Calculated properties

| formula | symmetry | system | functional | result |
|---|---|---|---|---|
| orthorhombic MgHfGe | Pnma, #62 | element: Ge | a learned potential, harmonic, on a structure that the potential relaxed and DFT didn't | MLIP ratio of the top to the bottom of the first phonon gap (1 if gapless) 1.2; ZPE (MLIP) 34.0 meV/atom; vibrational contribution to the entropy at T = 298 K (ML potential) 96.0 J/(mol K); Ge phonon band center (MLIP) 172 cm^-1; √⟨u²⟩ per Cartesian direction for Ge at T = 298 K (machine-learned force field) 0.075 Å |
| rhombohedral Cs₃ScGe₃Cl₁₂ | R3m, #160 | - | a learned potential, harmonic, on a structure that the potential relaxed and DFT didn't | MLIP ratio of the top to the bottom of the first phonon gap (1 if gapless) 1.09; ZPE (MLIP) 23.4 meV/atom; vibrational contribution to the entropy at T = 298 K (ML potential) 853 J/(mol K) |
| monoclinic Te₁₁Cl₂ | C2, #5 | - | PET-MAD, harmonic (on a structure that the potential relaxed and DFT didn't) | MLIP ratio of the top to the bottom of the first phonon gap (1 if gapless) 1.19; ZPE (MLIP) 17.9 meV/atom; vibrational contribution to the entropy at T = 298 K (ML potential) 633 J/(mol K); harmonic phonon heat capacity at 298 K calculated with a machine-learned potential 317 J/(mol K) |
| rhombohedral Tl₂YCuS₃ | R3m, #160 | element: Cu | PET-OMAD, harmonic (on a structure that the potential relaxed and DFT didn't) | MLIP ratio of the top to the bottom of the first phonon gap (1 if gapless) 1.09; ZPE (MLIP) 26.1 meV/atom; vibrational contribution to the entropy at T = 298 K (ML potential) 293.3 J/(mol K); harmonic phonon heat capacity at 298 K calculated with a machine-learned potential 165.9 J/(mol K); Cu phonon band center (MLIP) 118 cm^-1; √⟨u²⟩ per Cartesian direction for Cu at T = 298 K (machine-learned force field) 0.128 Å |